Simulation summary

r2SCAN run on Rb3PdH5 (P4/mbm) finished: √⟨u²⟩ per Cartesian component for Rb at 0 K = 0.061 angstrom, √⟨u²⟩ per Cartesian component for Pd at 0 K = 0.049 angstrom, √⟨u²⟩ per Cartesian component for H at 0 K = 0.168 angstrom
r2SCAN run on scheelite-type SrZnF4 finished: √⟨u²⟩ per Cartesian component for Sr at 0 K = 0.041 angstrom, √⟨u²⟩ per Cartesian component for Zn at 0 K = 0.047 angstrom, √⟨u²⟩ per Cartesian component for F at 0 K = 0.070 angstrom
r2SCAN run on NbO2 (I41/a) finished: √⟨u²⟩ per Cartesian component for Nb at 0 K = 0.031 angstrom, √⟨u²⟩ per Cartesian component for O at 0 K = 0.055 angstrom
r²SCAN+U run on LiMnBO3 (P-6) finished: √⟨u²⟩ per Cartesian component for Li at 0 K = 0.079 angstrom, √⟨u²⟩ per Cartesian component for Mn at 0 K = 0.045 angstrom, √⟨u²⟩ per Cartesian component for B at 0 K = 0.053 angstrom, √⟨u²⟩ per Cartesian component for O at 0 K = 0.058 angstrom
r²SCAN+U run on MnSO4 (Pmn21) finished: √⟨u²⟩ per Cartesian component for Mn at 0 K = 0.048 angstrom, √⟨u²⟩ per Cartesian component for S at 0 K = 0.042 angstrom, √⟨u²⟩ per Cartesian component for O at 0 K = 0.061 angstrom
r2SCAN run on Sr2MgGe2O7 melilite finished: √⟨u²⟩ per Cartesian component for Sr at 0 K = 0.043 angstrom, √⟨u²⟩ per Cartesian component for Mg at 0 K = 0.051 angstrom, √⟨u²⟩ per Cartesian component for Ge at 0 K = 0.037 angstrom, √⟨u²⟩ per Cartesian component for O at 0 K = 0.062 angstrom
r2SCAN run on CuZnPdO4 (Imma) finished: √⟨u²⟩ per Cartesian component for Cu at 0 K = 0.040 angstrom, √⟨u²⟩ per Cartesian component for Zn at 0 K = 0.041 angstrom, √⟨u²⟩ per Cartesian component for Pd at 0 K = 0.029 angstrom, √⟨u²⟩ per Cartesian component for O at 0 K = 0.052 angstrom
r2SCAN run on ZnSb2O6 (P42/mnm) finished: √⟨u²⟩ per Cartesian component for Zn at 0 K = 0.041 angstrom, √⟨u²⟩ per Cartesian component for Sb at 0 K = 0.028 angstrom, √⟨u²⟩ per Cartesian component for O at 0 K = 0.053 angstrom